Calculated properties

Q: What does DFT (r2SCAN) give for intermetallic La3Pd2PtIn3 [P-62m, #189]?
A: The elastic constant (C11) is 111 GPa, the elastic constant (C12) is 59.7 GPa, the elastic constant (C13) is 79.5 GPa, the elastic constant (C33) is 98.0 GPa and the elastic constant (C44) is 36.5 GPa.

Task: estimate the r2SCAN+rVV10 result for C8H7EuO9S [P-1].
Answer: elastic constant (C11) 36.5 GPa, elastic constant (C12) 18.3 GPa, elastic constant (C13) 33.1 GPa, elastic constant (C22) 46.9 GPa, elastic constant (C23) 24.3 GPa and elastic constant (C33) 127 GPa

Q: What does DFT (r2SCAN) give for intermetallic Ag2Al5 [R-3m, #166]?
A: The elastic constant (C11) is 131 GPa, the elastic constant (C12) is 70.5 GPa, the elastic constant (C13) is 82.0 GPa, the elastic constant (C33) is 160 GPa, the elastic constant (C44) is 45.2 GPa and the elastic constant (C14) is -13.8 GPa.

Q: What does DFT (r2SCAN) give for CoInSb (cobalt indium antimonide) [F-43m, #216]?
A: The elastic constant (C11) is 144 GPa, the elastic constant (C12) is 40.9 GPa and the elastic constant (C44) is 35.0 GPa.

Task: estimate the DFT (r2SCAN) result for HgBeS2 [Cm].
Answer: elastic constant (C11) 132 GPa, elastic constant (C12) 34.8 GPa, elastic constant (C13) 53.5 GPa, elastic constant (C22) 113 GPa, elastic constant (C23) 57.9 GPa and elastic constant (C33) 137 GPa

Q: What does DFT (r2SCAN) give for ScPd7P2 (scandium palladium phosphide) [I4/mmm, #139]?
A: The elastic constant (C11) is 236 GPa, the elastic constant (C12) is 154 GPa, the elastic constant (C13) is 119 GPa, the elastic constant (C33) is 266 GPa, the elastic constant (C44) is 55.8 GPa and the elastic constant (C66) is 46.6 GPa.

Q: What does DFT (r2SCAN) give for Fe2Si (iron silicide) [P-3m1, #164]?
A: The elastic constant (C11) is 458 GPa, the elastic constant (C12) is 155 GPa, the elastic constant (C13) is 123 GPa, the elastic constant (C33) is 457 GPa, the elastic constant (C44) is 140 GPa and the elastic constant (C14) is -25.3 GPa.

Task: estimate the DFT (r2SCAN) result for PrSi2 [I41/amd].
Answer: elastic constant (C11) 122 GPa, elastic constant (C12) 43.5 GPa, elastic constant (C13) 75.4 GPa, elastic constant (C33) 144 GPa, elastic constant (C44) 37.3 GPa and elastic constant (C66) 33.9 GPa

Q: What does DFT (r2SCAN) give for Cu2WO4 [P-1]?
A: The elastic constant (C11) is 190 GPa, the elastic constant (C12) is 56.7 GPa, the elastic constant (C13) is 65.9 GPa, the elastic constant (C22) is 70.0 GPa, the elastic constant (C23) is 40.5 GPa and the elastic constant (C33) is 106 GPa.

Q: What does r2SCAN+rVV10 give for C14H24CuN2O10S4 [P-1, #2]?
A: The elastic constant (C44) is 9.1 GPa, the elastic constant (C55) is 10.6 GPa, the elastic constant (C66) is 4.8 GPa, the elastic constant (C14) is 0.3 GPa, the elastic constant (C15) is 1.1 GPa and the elastic constant (C16) is 1.2 GPa.

Q: What does DFT (r2SCAN) give for intermetallic LaAu2GaAl [I-4m2, #119]?
A: The elastic constant (C11) is 154 GPa, the elastic constant (C12) is 61.4 GPa, the elastic constant (C13) is 89.7 GPa, the elastic constant (C33) is 122 GPa, the elastic constant (C44) is 46.0 GPa and the elastic constant (C66) is 21.7 GPa.

Task: estimate the r2SCAN+rVV10 result for BrCuTe2 [P21/c, #14].
Answer: elastic constant (C46) 0.4 GPa

Q: What does DFT (r2SCAN) give for FeCo3Sb12 [R-3]?
A: The elastic constant (C15) is -0.9 GPa.

Task: estimate the r2SCAN+rVV10 result for RbPSe3 [P3121].
Answer: elastic constant (C11) 30.9 GPa, elastic constant (C12) 11.5 GPa, elastic constant (C13) 5.9 GPa, elastic constant (C33) 50.8 GPa, elastic constant (C44) 3.6 GPa and elastic constant (C14) 0.1 GPa

Task: estimate the r2SCAN+rVV10 result for ordered Ba0.5Sr0.5Zn [R3m, #160].
Answer: elastic constant (C11) 39.5 GPa, elastic constant (C12) 13.0 GPa, elastic constant (C13) 9.8 GPa, elastic constant (C33) 17.8 GPa, elastic constant (C44) 4.3 GPa and elastic constant (C14) 2.0 GPa

Task: estimate the r2SCAN+rVV10 result for C9H10ClNO2 [P-1, #2].
Answer: elastic constant (C45) 0.5 GPa, elastic constant (C46) 0.3 GPa and elastic constant (C56) 2.7 GPa